* Li6Si2O7 (P-421m): r2SCAN+rVV10 volume of the conventional unit cell 310.2 Å³, number of atoms in the cell 30
* trigonal Te: PBEsol volume of the conventional unit cell 95.11 Å³, number of atoms in the cell 3, volume per atom 31.70 Å³
* In₃AlPAs₃ (Pmm2): r2SCAN+SOC volume of the conventional unit cell 209.9 Å³, number of formula units Z 1
* YLuPdZnO₆ (R3): WC volume of the conventional unit cell (hexagonal axes, Z = 3) 348.7 Å³
* MgZrV₂Ge₂ (I4mm): PBEsol volume of the conventional unit cell 197.6 Å³, number of formula units Z 2
* LaGa6 (P4/nbm): r²SCAN volume of the conventional unit cell 284.5 Å³, number of atoms in the cell 14
* Sc2CF2 (R-3m): rev-vdW-DF2 volume of the conventional unit cell (hexagonal axes) 198.1 Å³, number of atoms in the cell 15, volume per atom 13.20 Å³
* L21 Mn₂VAl: MACE-MPA-0 (a learned potential that was trained on PBE), at its own relaxed structure and not DFT's volume of the conventional unit cell 194.7 Å³, number of atoms in the cell 16
* BiSbSe₂ (P3m1): PBEsol+D3(BJ) volume of the conventional unit cell 323.6 Å³, number of atoms in the cell 12, volume per atom 26.97 Å³
* Ca₂Rh (Fm3̄m): r²SCAN volume of the conventional unit cell (Z = 4) 325.0 Å³, volume per atom 27.08 Å³
* Lu₅AgSe₈ (P1̄): r2SCAN+rVV10 volume of the conventional unit cell (Z = 1) 357.0 Å³, volume per atom 25.50 Å³
* KLa2F7 (Cmmm): r²SCAN volume of the conventional unit cell (Z = 2) 405.5 Å³
* Zr₄B₂TeSe (P6̄m2): HSE06 volume of the conventional unit cell 145.6 Å³, number of formula units Z 1
* MgO2 (Pa-3): r²SCAN volume of the conventional unit cell 112.4 Å³, number of formula units Z 4, volume per atom 9.367 Å³
* Ta₆GeBi (P4/nmm): r²SCAN volume of the conventional unit cell 310.2 Å³, number of formula units Z 2, volume per atom 19.39 Å³
* AlClI2 (P1): MACE-MPA-0+D3(BJ) (machine-learned potential) volume of the conventional unit cell (Z = 2) 248.7 Å³, volume per atom 31.08 Å³
* Ti2RePd (P4/mmm): PBE volume of the conventional unit cell (Z = 1) 62.08 Å³
* Ga₆P₅As (Cm): GFN1-xTB (tight binding) volume of the conventional unit cell 571.5 Å³, number of formula units Z 2
* Cs₂InF₅ (P4/mmm): HSE06 volume of the conventional unit cell (8 atoms) 194.8 Å³
* LuAlTa2O8 (P2/m): r²SCAN volume of the conventional unit cell (Z = 1) 137.8 Å³, volume per atom 11.48 Å³
* FePtAl₂ (P4/mmm): EAM (force field) volume of the conventional unit cell (4 atoms) 55.85 Å³
* PdCo₂ (Immm): PET-OMat-S (machine-learned potential) volume of the conventional unit cell (Z = 2) 75.15 Å³, volume per atom 12.53 Å³
* LuTi₂InC (P4/mmm): r²SCAN volume of the conventional unit cell 85.55 Å³, number of atoms in the cell 5
* NaPrTiO₄ (P4/nmm): r²SCAN volume of the conventional unit cell (14 atoms) 182.0 Å³
* TlSbO₃ (R3̄): MACE-MPA-0 (machine-learned potential) volume of the conventional unit cell (hexagonal axes, Z = 6) 455.3 Å³, volume per atom 15.18 Å³
* ZrSi₃O₈ (C222): MACE-MPA-0 (machine-learned potential) volume of the conventional unit cell (Z = 2) 245.4 Å³
* VIrRh₂ (P4/mmm): HSE06 volume of the conventional unit cell 53.32 Å³, number of atoms in the cell 4
* ZrMo2O7 (P21/c): r2SCAN+rVV10 volume of the conventional unit cell 476.8 Å³, number of atoms in the cell 40
* La3MnIn3Ge2 (P-62m): r²SCAN volume of the conventional unit cell 226.6 Å³, number of atoms in the cell 9
* Bi₂AlO₅ (P4/mmm): r2SCAN+rVV10 volume of the conventional unit cell (8 atoms) 105.8 Å³
* FeCo₅ (P4/mmm): r²SCAN volume of the conventional unit cell (Z = 1) 66.66 Å³
* V₃Mo₃Sn₂ (R3̄): r²SCAN volume of the conventional unit cell (hexagonal axes, 48 atoms) 754.5 Å³